DFT results

- ZrNbSe4 in C2/m: r2SCAN+rVV10 PDOS(E_F) of zirconium 4d orbitals per eV per atom of Zr 0.44, PDOS(E_F) of niobium 4d orbitals per eV per atom of Nb 1.23, PDOS(E_F) of selenium 4p orbitals per eV per atom of Se 0.16
- SmGdV2O8 in I-4m2: HSE06 (remark: 4f levels left out) calculated minimum direct energy gap 4.48 eV